DFT results

Compound  Symmetry  Functional  Permittivity at 633 nm (ε1)  Permittivity at 633 nm (ε2)
Lu5Ge3  P63/mcm  r²SCAN  9.9  21
vanadium palladium carbide (V₂Pd₂C)  R-3m  r²SCAN  1.7  33
rhodium zirconium antimonide (Rh₂ZrSb)  P6₃/mmc  r²SCAN  5.4  13
magnesium iridium germanide (Mg₂Ir₃Ge₂)  R-3m  r²SCAN  2.4  19
V₂Rh₃In intermetallic  P4/mmm  r²SCAN  1.6  31
SmCuPb intermetallic  P6₃/mmc  r²SCAN  -2.2  15
Y2SeS  R-3m  r²SCAN  -8.0  6.7
zirconium tantalum telluride (Zr₃TaTe₈)  R-3m  r2SCAN+rVV10  1.8  5.0
Ti₃Ta₂Mn₃ intermetallic  Immm  r²SCAN  -0.01  20
Sc2HfIr3Ge3  Amm2  r²SCAN  6.5  19
InF  Pnma  r2SCAN+rVV10  8.2  5.2
scandium nickel arsenide (ScNiAs)  Pnma  r²SCAN  8.5  22
FeZn₇ intermetallic  Fm-3m  r²SCAN  -9.0  25
tantalum triselenide (TaSe₃)  P2₁/m  r2SCAN+rVV10  3.2  5.6
strontium gold gallium silicide (Sr₂Au₃Ga₄Si)  P-4m2  r²SCAN  -11  15
Pd3AuSb8  R-3  r²SCAN  0.58  37
MgZn₂Ga₂ intermetallic  I4/mmm  r²SCAN  -9.9  46
Fe₂Rh₃Cu intermetallic  P4/mmm  r²SCAN  0.02  33
CaAg₅In₇ intermetallic  Imm2  r²SCAN  -21  23
cesium cadmium fluoride (Cs₃Cd₄F₁₂)  Im-3m  r²SCAN  1.4  0.05
scandium aluminum boride (ScAlB₃)  Cmcm  r²SCAN  4.5  15
Ca₂ScPd₃ intermetallic  P4/mmm  r²SCAN  -8.9  7.3
Zr₃RuGa₃ intermetallic  C2/m  r²SCAN  0.69  18
Th₅GeSe₄  Immm  r2SCAN+rVV10  -4.5  6.0
thulium copper germanide (Tm₃Cu₄Ge₄)  Immm  r²SCAN  6.4  19
Fe₅Rh₄Ir intermetallic  P4/mmm  r²SCAN  3.8  24
HfTi7N8  Fm-3m  r²SCAN  -9.4  2.2
lanthanum ruthenium iridium germanide (La₂RuIrGe₄)  Amm2  r²SCAN  -1.4  13
Sr₃In₂GeSi  Imm2  r²SCAN  9.7  13
Ca₂PdGa₁₂ intermetallic  P4/mmm  r²SCAN  1.4  31
La₅SiTe₄  I4/m  r2SCAN+rVV10  4.0  5.2
CaCu₂In₅ intermetallic  Immm  r²SCAN  -21  32